We ran DFT-r2SCAN on cubic V4Ni2N (space group No. 227) and found that its normalized volume derivative of the magnetic moment, (V/M)(dM/dV) is 9.45 and its modulus of hydrostatic compression is 231 GPa. We ran DFT-r2SCAN on Ca2CuIn3 (space group Cm) and found that its volume per atom is 24.7 Å3/atom. When monoclinic Li2AgReCl8 (space group No. 10) is calculated with r²SCAN+rVV10, the mh* (∥ b) is 0.90 m_0, the hole effective mass along the a axis is 1.9 m_0 and the out-of-plane hole effective mass (⊥ ab) is 16 m_0. When orthorhombic calcium titanate (CaTiO3) (space group No. 74) (on the lattice of CaSnO3) is calculated with HLE17, the calculated energy gap is 2.02 eV. Experimentally, unstrained CaTiO3 (Pnma) has a band gap of 3.5 eV (approximate value). When monoclinic Tl3UI2F6 (space group No. 12) is calculated with r²SCAN+U, the hole effective density of states (Nv) at room temperature is 2.1e+19 cm⁻³, the energy offset ΔE to the next same-spin valence band is 0.55 eV and the energy offset to the valence-band maximum of the other spin channel is 0.01 eV. When trigonal PtCu3Ag2 (space group No. 164) (on the lattice of NiCu3Ag2) is calculated with DFT-HSE06, the lowest zone-center optical phonon frequency (negative if imaginary) is 44.30 cm-1. We ran r²SCAN+rVV10 on amorphous Zn35Si30W20Sn15 oxide (remark: a learned potential made the glass) and found that its density d is 4.82 g/cc. We ran DFT-r2SCAN on tetragonal Mn5Si3 (space group No. 107) and found that its density of states at the Fermi energy is 0.61 per eV per atom. When orthorhombic ScIn2S4 (space group No. 65) is calculated with r²SCAN+rVV10, the formation energy is -1.20 eV/atom. We ran DFT-r2SCAN on a (10-1)-oriented alpha-strontium metasilicate surface (top layer O, then Sr) and found that its calculated E_gap at the surface is 4.62 eV. When monoclinic AgPbMgCl5 (space group No. 15) is calculated with r²SCAN+rVV10, the volume per atom is 25.9 Å3/atom. We ran DFT-r2SCAN on orthorhombic CaIn6Sn5 (space group No. 71) and found that its 450 nm reflectance is 84 %, its 550 nm reflectance is 84 %, its 633 nm reflectance is 82 % and its 650 nm reflectance is 82 %. When Sc5O7 (space group C2/m) is calculated with DFT-r2SCAN, the wavelength at the reflectance minimum is 580 nm and the dip reflectance is 5 %. When conduction-band electrons in tetragonal YCuOS (space group No. 129) is calculated with r²SCAN + SOC, the Seebeck coefficient (1e+18 cm⁻³ doping, 600 K) is -469 μV K⁻¹, the Seebeck coefficient (1e+19 cm⁻³ doping, 600 K) is -275 μV K⁻¹ and the Seebeck coefficient (1e+20 cm⁻³ doping, 600 K) is -114 μV K⁻¹. When a ZrS3(001) [P2_1/m]/HfZrO4(001) [P-1] [baddeleyite (001)] heterostructure is calculated with r²SCAN+rVV10 with HSE06 band edges, the valence band step from HfZrO4 to ZrS3 is 1.38 eV and the conduction band step from HfZrO4 to ZrS3 is -2.02 eV. We ran DFT-r2SCAN on tetragonal Co4Zn5 (space group No. 139) and found that its stiffness matrix element C11 is 250 GPa, its stiffness matrix element C12 is 40.8 GPa, its stiffness matrix element C13 is 119 GPa, its stiffness matrix element C33 is 188 GPa, its stiffness matrix element C44 is 97.4 GPa and its stiffness matrix element C66 is 28.4 GPa.